| Formula | Symmetry | Functional | Result |
|---|---|---|---|
| HfCuGe | I4/mmm, No. 139 | DFT (PBEsol) | resistivity anisotropy ρ_max/ρ_min 1.28; e-ph-limited resistivity at 300 K, minimised over current direction 11.20 uOhm cm; square-wire resistivity ρ (w = 8 nm, T = 300 K) 29.1 uOhm cm; Drude relaxation time at 300 K 22.2 fs; unscreened plasma energy ħω_p calculated with the PBEsol functional 4.27 eV; Ziman resistivity ρe-ph at T = 77 K 1.88 uOhm cm |
| antiperovskite Sc3InN | Pm-3m, No. 221 | DFT (PBEsol) | resistivity anisotropy ρ_max/ρ_min 1.00; e-ph-limited resistivity at 300 K, minimised over current direction 19.54 uOhm cm; square-wire resistivity ρ (w = 8 nm, T = 300 K) 44.4 uOhm cm; Drude relaxation time at 300 K 28.4 fs; unscreened plasma energy ħω_p calculated with the PBEsol functional 2.97 eV; Ziman resistivity ρe-ph at T = 77 K 1.46 uOhm cm |
| PtCdBi | F-43m, No. 216 | DFT (PBEsol) | resistivity anisotropy ρ_max/ρ_min 1.00; e-ph-limited resistivity at 300 K, minimised over current direction 11.97 uOhm cm; square-wire resistivity ρ (w = 8 nm, T = 300 K) 25.1 uOhm cm |
| orthorhombic copper diselenide | - | DFT (PBEsol) | resistivity anisotropy ρ_max/ρ_min 1.24; e-ph-limited resistivity at 300 K, minimised over current direction 23.38 uOhm cm; square-wire resistivity ρ (w = 8 nm, T = 300 K) 35.3 uOhm cm |
| Re3Ni | P6_3/mmc, No. 194 | DFT (PBEsol) | resistivity anisotropy ρ_max/ρ_min 1.26; e-ph-limited resistivity at 300 K, minimised over current direction 7.71 uOhm cm; square-wire resistivity ρ (w = 8 nm, T = 300 K) 15.1 uOhm cm; Drude relaxation time at 300 K 17.9 fs; unscreened plasma energy ħω_p calculated with the PBEsol functional 5.54 eV; Ziman resistivity ρe-ph at T = 77 K 1.18 uOhm cm |